DFT results

- SnCr$_{6}$P (Pm$\bar{3}$): GGA-PBEsol cell volume (8 atoms) 97.19 Å³
- GdFClI (R3m): rVV10 cell volume (hexagonal axes) 305.4 Å³, number of atoms in the cell 12, volume per atom 25.45 Å³
- Zn$_{3}$Pt$_{2}$Ba (Cmcm): r²SCAN cell volume 480.7 Å³, number of formula units Z 4
- CdHgO2 (I-42d): MACE-MPA-0 (machine-learned potential) cell volume 287.0 Å³, number of atoms in the cell 16
- SnAlPo (R$\bar{3}$m): r2SCAN+rVV10 cell volume (hexagonal axes, 18 atoms) 614.3 Å³
- PtCo3Al4 (P4/mmm): r²SCAN cell volume 96.27 Å³, number of atoms in the cell 8
- LiCuUS4 (Imm2): r²SCAN cell volume 582.4 Å³, number of formula units Z 4
- CsCl-type AlRh: optB88-vdW cell volume (Z = 1) 27.50 Å³
- TiHfMg$_{2}$N$_{4}$ (R$\bar{3}$m): r²SCAN cell volume (hexagonal axes, 24 atoms) 252.2 Å³
- InAl2As3 (P3m1): GGA-PBEsol cell volume (Z = 1) 147.6 Å³, volume per atom 24.59 Å³
- GeB$_{2}$As$_{4}$O$_{11}$ (C2): HSE cell volume (Z = 2) 568.1 Å³, volume per atom 15.78 Å³
- NbSb (Cmcm): r²SCAN cell volume (Z = 4) 185.0 Å³, volume per atom 23.12 Å³
- AgYBaSSe$_{2}$ (Cmcm): r²SCAN cell volume 625.8 Å³, number of formula units Z 4, volume per atom 26.08 Å³
- Hg$_{2}$PCl (R3m): revPBE+D3(BJ) cell volume (hexagonal axes, 12 atoms) 338.3 Å³, volume per atom 28.19 Å³
- CuSnSb (Pmn21): r2SCAN+rVV10 cell volume 134.3 Å³, number of atoms in the cell 6
- Mg$_{2}$CaTe$_{3}$ (P$\bar{3}$m1): MACE-MPA-0+D3(BJ) (machine-learned potential) cell volume (6 atoms) 163.4 Å³
- Ca$_{2}$Sb (I4/mmm): optB86b-vdW cell volume (Z = 4) 369.1 Å³
- Co$_{2}$Sc$_{6}$Sb (Immm): r²SCAN cell volume (Z = 4) 727.6 Å³
- BaYCu2Si2 (P-3m1): r²SCAN cell volume (6 atoms) 129.5 Å³
- Sr2Au3Sb3O8 (R32): SevenNet-l3i5 (machine-learned potential) cell volume (hexagonal axes) 762.0 Å³, number of atoms in the cell 48
- CsCl-type ZnTi: GGA-PBE cell volume 31.01 Å³, number of formula units Z 1
- pyrite-type RuS$_{2}$: GGA-PBE cell volume (Z = 4) 180.0 Å³
- TaNiP$_{2}$ (P6$_{3}$/mmc): SevenNet-l3i5 (machine-learned potential) cell volume (Z = 2) 113.0 Å³
- Ho2CuSb4 (P42/nmc): r2SCAN+rVV10 cell volume (14 atoms) 344.8 Å³